MnRu<sub>2</sub>Nb in Fm-3m / rSCAN / unit cell volume 235.9 Å³ / number of atoms in the cell 16
In<sub>2</sub>Cu<sub>2</sub>AuNi in P3m1 / SevenNet-0 (machine-learned potential) / unit cell volume 94.47 Å³ / number of formula units Z 1 / volume per atom 15.74 Å³
AgLuSi in P-62m / DFT (r2SCAN) / unit cell volume (9 atoms) 170.3 Å³
SnTiBa<sub>2</sub>O<sub>6</sub> in Pmm2 / MACE-MPA-0+D3(BJ) (machine-learned potential) / unit cell volume 136.8 Å³ / number of formula units Z 1 / volume per atom 13.68 Å³